DFT-r2SCAN run on Ti10Ge3Si3 (P-62m) finished: σ_abs/V for a small spherical nanoparticle in water at λ = 400–700 nm = 16 μm²/μm³, σ_abs/V for a small spherical nanoparticle in water at λ = 700–1350 nm = 4.3 μm²/μm³
DFT-r2SCAN run on BaRuIrGe2 (I-4m2) finished: σ_abs/V for a small spherical nanoparticle in water at λ = 400–700 nm = 15 μm²/μm³, σ_abs/V for a small spherical nanoparticle in water at λ = 700–1350 nm = 6.7 μm²/μm³
DFT-r2SCAN run on Zn2AuAg (P4/mmm) finished: σ_abs/V for a small spherical nanoparticle in water at λ = 400–700 nm = 18 μm²/μm³, σ_abs/V for a small spherical nanoparticle in water at λ = 700–1350 nm = 1.7 μm²/μm³
DFT-r2SCAN run on Ga3Au7Ag (C2/m) finished: σ_abs/V for a small spherical nanoparticle in water at λ = 400–700 nm = 17 μm²/μm³, σ_abs/V for a small spherical nanoparticle in water at λ = 700–1350 nm = 2.7 μm²/μm³
DFT-r2SCAN run on NiSnS (P213) finished: σ_abs/V for a small spherical nanoparticle in water at λ = 400–700 nm = 11 μm²/μm³, σ_abs/V for a small spherical nanoparticle in water at λ = 700–1350 nm = 3.3 μm²/μm³
DFT-r2SCAN run on Ir6WTi (P-6m2) finished: σ_abs/V for a small spherical nanoparticle in water at λ = 400–700 nm = 5.5 μm²/μm³, σ_abs/V for a small spherical nanoparticle in water at λ = 700–1350 nm = 3.1 μm²/μm³
DFT-r2SCAN run on InAu5Ca6 (Cmmm) finished: σ_abs/V for a small spherical nanoparticle in water at λ = 400–700 nm = 41 μm²/μm³, σ_abs/V for a small spherical nanoparticle in water at λ = 700–1350 nm = 3.6 μm²/μm³
DFT-r2SCAN run on NiCaP2 (I-4m2) finished: σ_abs/V for a small spherical nanoparticle in water at λ = 400–700 nm = 22 μm²/μm³, σ_abs/V for a small spherical nanoparticle in water at λ = 700–1350 nm = 11 μm²/μm³
DFT-r2SCAN run on CuNi3La4 (Pmm2) finished: σ_abs/V for a small spherical nanoparticle in water at λ = 400–700 nm = 17 μm²/μm³, σ_abs/V for a small spherical nanoparticle in water at λ = 700–1350 nm = 5.4 μm²/μm³
DFT-r2SCAN run on Ni6ScGe4 (P-6m2) finished: σ_abs/V for a small spherical nanoparticle in water at λ = 400–700 nm = 15 μm²/μm³, σ_abs/V for a small spherical nanoparticle in water at λ = 700–1350 nm = 5.3 μm²/μm³
DFT-r2SCAN run on Zn3AuAg4Sr2 (P-4m2) finished: σ_abs/V for a small spherical nanoparticle in water at λ = 400–700 nm = 24 μm²/μm³, σ_abs/V for a small spherical nanoparticle in water at λ = 700–1350 nm = 3.6 μm²/μm³
DFT-r2SCAN run on ZnPdRhLa2 (P21/m) finished: σ_abs/V for a small spherical nanoparticle in water at λ = 400–700 nm = 15 μm²/μm³, σ_abs/V for a small spherical nanoparticle in water at λ = 700–1350 nm = 6.2 μm²/μm³